Formula, Symmetry, Method, Result
La1 Mg6 Sn6, #71, r²SCAN, ⟨V_Bader⟩(La) 24.8 Å³; ⟨V_Bader⟩(Mg) 7.4 Å³; ⟨V_Bader⟩(Sn) 42.6 Å³
C21H15N3O, #2, r2SCAN+rVV10, ⟨V_Bader⟩(C) 10.0 Å³; ⟨V_Bader⟩(H) 6.4 Å³; ⟨V_Bader⟩(O) 14.4 Å³; ⟨V_Bader⟩(N) 14.9 Å³
Hg1 P2 Rb4 S8, #2, r2SCAN+rVV10, ⟨V_Bader⟩(Rb) 27.6 Å³; ⟨V_Bader⟩(Hg) 26.1 Å³; ⟨V_Bader⟩(P) 10.2 Å³; ⟨V_Bader⟩(S) 32.5 Å³
YHfCo4, F-43m, r²SCAN, ⟨V_Bader⟩(Y) 13.5 Å³; ⟨V_Bader⟩(Hf) 14.8 Å³; ⟨V_Bader⟩(Co) 14.6 Å³
Gd1 Rh1 Si3, #107, r²SCAN, ⟨V_Bader⟩(Gd) 16.9 Å³; ⟨V_Bader⟩(Rh) 21.4 Å³; ⟨V_Bader⟩(Si) 15.6 Å³
O3 P1 Rb1, #14, r²SCAN, ⟨V_Bader⟩(Rb) 27.0 Å³; ⟨V_Bader⟩(P) 3.0 Å³; ⟨V_Bader⟩(O) 17.7 Å³
Cu2 La3 Pd7, #166, r²SCAN, ⟨V_Bader⟩(La) 21.1 Å³; ⟨V_Bader⟩(Pd) 19.0 Å³; ⟨V_Bader⟩(Cu) 13.6 Å³
Ni1 Sc1 Y1, #12, r²SCAN, ⟨V_Bader⟩(Y) 20.9 Å³; ⟨V_Bader⟩(Sc) 18.6 Å³; ⟨V_Bader⟩(Ni) 27.1 Å³
Al2 Ga1 Y2, #12, r²SCAN, ⟨V_Bader⟩(Y) 17.9 Å³; ⟨V_Bader⟩(Ga) 28.9 Å³; ⟨V_Bader⟩(Al) 23.4 Å³
spinel Er2MgSe4, -, r2SCAN+rVV10, ⟨V_Bader⟩(Er) 15.4 Å³; ⟨V_Bader⟩(Mg) 7.1 Å³; ⟨V_Bader⟩(Se) 37.9 Å³
Ga2 Ni1 Pt1, #12, r²SCAN, ⟨V_Bader⟩(Ni) 12.5 Å³; ⟨V_Bader⟩(Pt) 19.5 Å³; ⟨V_Bader⟩(Ga) 13.6 Å³
Np1 Pb1 Rb2 S4, #10, r2SCAN+rVV10, ⟨V_Bader⟩(Rb) 28.1 Å³; ⟨V_Bader⟩(Pb) 25.0 Å³; ⟨V_Bader⟩(Np) 19.8 Å³; ⟨V_Bader⟩(S) 32.3 Å³
Co2 H12 Yb3, #164, r²SCAN, ⟨V_Bader⟩(Yb) 15.0 Å³; ⟨V_Bader⟩(Co) 10.7 Å³; ⟨V_Bader⟩(H) 6.7 Å³
Am1 F7 K2, #15, r²SCAN, ⟨V_Bader⟩(K) 19.0 Å³; ⟨V_Bader⟩(Am) 12.9 Å³; ⟨V_Bader⟩(F) 13.9 Å³
Au8 Sn1, #71, r²SCAN, ⟨V_Bader⟩(Au) 18.3 Å³; ⟨V_Bader⟩(Sn) 16.6 Å³
Cu3SeCl2, Cc, r²SCAN, ⟨V_Bader⟩(Cu) 14.5 Å³; ⟨V_Bader⟩(Se) 27.1 Å³; ⟨V_Bader⟩(Cl) 24.5 Å³
Y8BiSb3Te4, R-3m, r2SCAN+rVV10, ⟨V_Bader⟩(Y) 17.1 Å³; ⟨V_Bader⟩(Bi) 42.8 Å³; ⟨V_Bader⟩(Sb) 41.8 Å³; ⟨V_Bader⟩(Te) 41.6 Å³
HfMnCo2, Fm-3m, r²SCAN, ⟨V_Bader⟩(Hf) 12.8 Å³; ⟨V_Bader⟩(Mn) 12.3 Å³; ⟨V_Bader⟩(Co) 14.9 Å³
As1 Ge3 Pt4 Sr2, #115, r²SCAN, ⟨V_Bader⟩(Sr) 17.6 Å³; ⟨V_Bader⟩(Pt) 23.8 Å³; ⟨V_Bader⟩(Ge) 16.5 Å³; ⟨V_Bader⟩(As) 18.4 Å³
Ag1 F6 H1 Sr1, #2, r²SCAN, ⟨V_Bader⟩(Ag) 15.1 Å³; ⟨V_Bader⟩(Sr) 16.7 Å³; ⟨V_Bader⟩(H) 0.8 Å³; ⟨V_Bader⟩(F) 14.6 Å³
At4 Rb3 Tl1, #139, r2SCAN+rVV10, ⟨V_Bader⟩(Rb) 30.7 Å³; ⟨V_Bader⟩(Tl) 37.0 Å³; ⟨V_Bader⟩(At) 66.7 Å³
Sc4 Se2 Si1 Te1, #10, r²SCAN, ⟨V_Bader⟩(Sc) 11.7 Å³; ⟨V_Bader⟩(Si) 31.1 Å³; ⟨V_Bader⟩(Te) 35.1 Å³; ⟨V_Bader⟩(Se) 30.6 Å³
Cl9 Fe2 K3, #164, r2SCAN+U+rVV10, ⟨V_Bader⟩(K) 21.2 Å³; ⟨V_Bader⟩(Fe) 9.2 Å³; ⟨V_Bader⟩(Cl) 28.9 Å³
Er1 La1 Te3, #63, r2SCAN+rVV10, ⟨V_Bader⟩(La) 23.5 Å³; ⟨V_Bader⟩(Er) 16.7 Å³; ⟨V_Bader⟩(Te) 41.7 Å³
In5 Mg4 Zn2, #10, r²SCAN, ⟨V_Bader⟩(Mg) 7.2 Å³; ⟨V_Bader⟩(Zn) 25.2 Å³; ⟨V_Bader⟩(In) 31.6 Å³
Au1 Rh4 Ti3, #123, r²SCAN, ⟨V_Bader⟩(Ti) 9.2 Å³; ⟨V_Bader⟩(Rh) 18.1 Å³; ⟨V_Bader⟩(Au) 19.2 Å³
KClO3 phase II, R3m, r²SCAN, ⟨V_Bader⟩(K) 20.3 Å³; ⟨V_Bader⟩(Cl) 10.7 Å³; ⟨V_Bader⟩(O) 16.7 Å³
Ba1 Ni5, #191, r²SCAN, ⟨V_Bader⟩(Ba) 21.4 Å³; ⟨V_Bader⟩(Ni) 13.6 Å³
Co(NH3)3(CN)3, #148, r2SCAN+rVV10, ⟨V_Bader⟩(Co) 7.8 Å³; ⟨V_Bader⟩(C) 10.3 Å³; ⟨V_Bader⟩(N) 17.9 Å³; ⟨V_Bader⟩(H) 3.3 Å³
Au1 Ge2 Pt1 Sc2, #156, r²SCAN, ⟨V_Bader⟩(Sc) 11.0 Å³; ⟨V_Bader⟩(Pt) 24.9 Å³; ⟨V_Bader⟩(Au) 25.0 Å³; ⟨V_Bader⟩(Ge) 18.3 Å³
Sc3 Zr13, #38, r²SCAN, ⟨V_Bader⟩(Sc) 14.3 Å³; ⟨V_Bader⟩(Zr) 25.7 Å³
C8H4FN3O3, #2, r2SCAN+rVV10, ⟨V_Bader⟩(C) 8.3 Å³; ⟨V_Bader⟩(H) 4.7 Å³; ⟨V_Bader⟩(O) 16.5 Å³; ⟨V_Bader⟩(N) 12.1 Å³; ⟨V_Bader⟩(F) 15.2 Å³